{"compound": "RaRhCuH6", "space_group": "P6_3/m", "method": "r²SCAN+rVV10", "volume of the conventional unit cell (Z = 6) [Å³]": 606.4, "volume per atom [Å³]": 11.23}
{"compound": "Ru2BiPb3", "space_group": "C2/m", "method": "HISS", "unit-cell volume [Å³]": 600.8, "number of atoms in the cell": 24}
{"compound": "Cr(SO4)F", "space_group": "I-4", "method": "DFT-r2SCAN", "unit cell volume (14 atoms) [Å³]": 145.9}
{"compound": "CdHgAsBr", "space_group": "R3m", "method": "DFT-PBE", "unit cell volume (hexagonal axes) [Å³]": 398.1, "number of atoms in the cell": 12}
{"compound": "BiRuTaO7", "space_group": "P2_1", "method": "r²SCAN+rVV10", "cell volume V (80 atoms) [Å³]": 1031, "volume per atom [Å³]": 12.89}
{"compound": "Mn2AlGe2", "space_group": "P6_3/mmc", "method": "DFT-r2SCAN", "unit cell volume [Å³]": 154.4, "number of atoms in the cell": 10}
{"compound": "Y4Pb7Ge", "space_group": "Cm", "method": "MACE-MPA-0 (machine-learned potential)", "cell volume V [Å³]": 677.1, "number of formula units Z": 2, "volume per atom [Å³]": 28.21}
{"compound": "chalcopyrite zinc tin phosphide", "method": "PET-OMAD-S (machine-learned potential)", "conventional cell volume [Å³]": 356.4, "number of atoms in the cell": 16}
{"compound": "B33 ZrNi", "space_group": "Cmcm", "method": "vdW-DF3-opt2", "volume of the conventional unit cell [Å³]": 131.4, "number of formula units Z": 4}
{"compound": "Na2ZnO2", "space_group": "Pbcn", "method": "DFT-r2SCAN", "volume of the conventional unit cell (20 atoms) [Å³]": 258.4, "volume per atom [Å³]": 12.92}
{"compound": "La4AsSe3", "space_group": "Cmmm", "method": "r²SCAN+rVV10", "unit cell volume (16 atoms) [Å³]": 455.2}
{"compound": "Be2Mg2STe3", "space_group": "P-4m2", "method": "MACE-MPA-0 (machine-learned potential)", "volume of the conventional unit cell [Å³]": 205.1, "number of formula units Z": 1}